Compound; Symmetry; Method; Result
SnMoO2; P2/c; r2SCAN+U+rVV10; "orientation-averaged linear expansion coefficient α(300 K) 6.0 ppm/°C; mean CLTE, 300 K to 1000 K 7.0 ppm/°C; mean linear CTE at 300 K (full QHA) 6.1 ppm/°C; average Gruneisen parameter at 300 K 0.93; thermal pressure coefficient γV at 300 K 2.1 MPa/K; zero-point lattice expansion ΔV/V 0.53 % of volume"
wolframite-type GaTaO4; -; r2SCAN; "orientation-averaged linear expansion coefficient α(300 K) 5.0 ppm/°C; mean CLTE, 300 K to 1000 K 6.4 ppm/°C; mean linear CTE at 300 K (full QHA) 5.1 ppm/°C; average Gruneisen parameter at 300 K 1.13; thermal pressure coefficient γV at 300 K 3.3 MPa/K; zero-point lattice expansion ΔV/V 0.64 % of volume"
SnGe7; P-43m; r2SCAN; "orientation-averaged linear expansion coefficient α(300 K) 7.0 ppm/°C; mean CLTE, 300 K to 1000 K 7.6 ppm/°C; mean linear CTE at 300 K (full QHA) 7.2 ppm/°C; electronic part of the thermal expansion 0.1 ppm/°C; average Gruneisen parameter at 300 K 0.85; thermal pressure coefficient γV at 300 K 1.3 MPa/K"